Computed values

Q: What does r²SCAN give for Ba2 O4 Sb1 (I4/mmm)?
A: The elastic constant (C11) is 185 GPa, the elastic constant (C12) is 55.2 GPa, the elastic constant (C13) is 70.8 GPa, the elastic constant (C33) is 187 GPa, the elastic constant (C44) is 43.6 GPa and the elastic constant (C66) is 47.3 GPa.

Q: What does r²SCAN give for Ga2 Mn1 S2 Se2 (P1)?
A: The elastic constant (C44) is 34.6 GPa, the elastic constant (C55) is 34.0 GPa, the elastic constant (C66) is 28.3 GPa, the elastic constant (C14) is -0.6 GPa, the elastic constant (C15) is -0.9 GPa and the elastic constant (C16) is -2.0 GPa.

Task: estimate the r²SCAN+rVV10 result for C18H17Cl2NO5 (P1).
Answer: elastic constant (C24) 1.4 GPa, elastic constant (C25) 0.5 GPa, elastic constant (C26) 0.4 GPa, elastic constant (C34) 0.8 GPa, elastic constant (C35) 0.5 GPa and elastic constant (C36) 0.6 GPa

Task: estimate the r²SCAN+rVV10 result for Ba1 Ga1 S4 Sb1 (P2$_{1}$/m).
Answer: elastic constant (C44) 11.7 GPa, elastic constant (C55) 18.8 GPa, elastic constant (C66) 9.7 GPa, elastic constant (C15) -4.3 GPa, elastic constant (C25) 2.1 GPa and elastic constant (C35) 13.2 GPa

Q: What does r²SCAN give for Ir3 La5 Mg1 O16 (P-1)?
A: The elastic constant (C24) is 1.1 GPa, the elastic constant (C25) is 3.6 GPa, the elastic constant (C26) is -4.5 GPa, the elastic constant (C34) is -4.2 GPa, the elastic constant (C35) is 1.3 GPa and the elastic constant (C36) is -4.9 GPa.

Q: What does r²SCAN give for Ge3 Ir4 La2 Zn1 (P-4m2)?
A: The elastic constant (C11) is 201 GPa, the elastic constant (C12) is 145 GPa, the elastic constant (C13) is 127 GPa, the elastic constant (C33) is 218 GPa, the elastic constant (C44) is 55.4 GPa and the elastic constant (C66) is 45.9 GPa.

Task: estimate the r²SCAN result for Na2Sb4O7 (C2/c).
Answer: elastic constant (C44) 22.8 GPa, elastic constant (C55) 14.4 GPa, elastic constant (C66) 13.9 GPa, elastic constant (C15) -8.2 GPa, elastic constant (C25) 0.7 GPa and elastic constant (C35) -13.7 GPa

Task: estimate the r²SCAN result for Bi1 Pt7 Sb2 (I4/mmm).
Answer: elastic constant (C11) 217 GPa, elastic constant (C12) 175 GPa, elastic constant (C13) 138 GPa, elastic constant (C33) 220 GPa, elastic constant (C44) 12.5 GPa and elastic constant (C66) 112 GPa

Q: What does r²SCAN give for O8 Rb1 V3 (P2$_{1}$/m)?
A: The elastic constant (C46) is 1.6 GPa.

Task: estimate the r²SCAN result for Mo8 Nb1 Ta2 (C2/m).
Answer: elastic constant (C44) 88.5 GPa, elastic constant (C55) 97.1 GPa, elastic constant (C66) 91.2 GPa, elastic constant (C15) -18.0 GPa, elastic constant (C25) -1.5 GPa and elastic constant (C35) 21.4 GPa

Task: estimate the r²SCAN result for Cu1 O7 S2 (P-1).
Answer: elastic constant (C44) 20.0 GPa, elastic constant (C55) 28.7 GPa, elastic constant (C66) 20.9 GPa, elastic constant (C14) -6.4 GPa, elastic constant (C15) -11.6 GPa and elastic constant (C16) 5.2 GPa

Task: estimate the r²SCAN+rVV10 result for C$_{4}$H$_{2}$N$_{5}$NaO (P2$_{1}$/c).
Answer: elastic constant (C11) 22.6 GPa, elastic constant (C12) 12.9 GPa, elastic constant (C13) 10.3 GPa, elastic constant (C22) 32.3 GPa, elastic constant (C23) 12.8 GPa and elastic constant (C33) 67.8 GPa